[AM05] RuNbN2 (P-3m1, trigonal) (remark: doubtful: it includes the strain energy of another functional's geometry): E_form = -0.11 eV atom⁻¹
[PBE] BeHgS2 (R3m, rhombohedral) (remark: doubtful: it includes the strain energy of another functional's geometry): E_form = -0.46 eV atom⁻¹
[r²SCANh] Ra2AcTaO6 (C2/m, monoclinic): E_form = -3.28 eV atom⁻¹
[r2SCAN] LiAsP2O7 (P21): E_form = -2.11 eV atom⁻¹
[r2SCAN] BaPtPH (P2_13, cubic): E_form = -0.83 eV atom⁻¹
[r2SCAN] LuHf4N5 (R-3m, rhombohedral): E_form = -1.94 eV atom⁻¹
[r²SCAN+rVV10] SrCa2MgSi2 (Pmc2_1, orthorhombic): E_form = -0.52 eV atom⁻¹
[r²SCAN+rVV10] NaBiS2 (R-3m, rhombohedral): E_form = -0.89 eV atom⁻¹
[PBE] EuBe3O4 (P-62c): E_form = -2.72 eV atom⁻¹
[r2SCAN] In2Mo3O12 (R3, rhombohedral): E_form = -1.99 eV atom⁻¹
[r2SCAN] Ca2(CO3)I2 (P321, trigonal): E_form = -2.18 eV atom⁻¹
[r²SCAN+rVV10] VSe (P6_3/mmc, hexagonal), ISPIN = 1: E_form = -0.60 eV atom⁻¹